Crystal & Symmetry & Theory & Result \\
\hline
LiMg & P$\bar{6}$m2 & AM05 & unit cell volume 42.48 Å³; number of atoms in the cell 2 \\
Nb2MoCN2 & Amm2 & r2SCAN & unit-cell volume 136.9 Å³; number of formula units Z 2 \\
Pd2Se3 & R-3 & PBEsol & volume of the unit cell (hexagonal axes) 594.4 Å³; number of atoms in the cell 30; volume per atom 19.81 Å³ \\
Sc$_6$Al$_2$N & Fm$\bar{3}$m & PET-OMAD-S (machine-learned potential) & conventional cell volume (36 atoms) 680.8 Å³ \\
SrBe$_2$F$_6$ & I4/mcm & HSE06 & cell volume V 447.5 Å³; number of formula units Z 4 \\
Cs$_2$AuAlF$_6$ & I4/mmm & r2SCAN & cell volume V (Z = 2) 358.8 Å³ \\
Rb$_4$Pu$_3$ZrSe$_8$ & R$\bar{3}$m & r2SCAN+rVV10 & volume of the conventional unit cell (hexagonal axes) 1469 Å³; number of atoms in the cell 48 \\
LiCo$_2$Si & Fm$\bar{3}$m & AM05 & cell volume V 157.1 Å³; number of atoms in the cell 16 \\
AuCrS2 & R3m & MACE-MPA-0 (machine-learned potential) & cell volume (hexagonal axes) 222.3 Å³; number of atoms in the cell 12 \\
InCuGa$_2$O$_4$ & P$\bar{6}$m2 & PBE & unit-cell volume (Z = 1) 98.74 Å³; volume per atom 12.34 Å³ \\
Ta$_2$TiN$_3$ & Cm & PET-OMAD-S (machine-learned potential) & volume of the unit cell (12 atoms) 123.0 Å³ \\
Ti$_3$Nb$_3$Al$_2$C$_4$ & P$\bar{3}$m1 & r2SCAN+SOC & unit cell volume 157.0 Å³; number of formula units Z 1 \\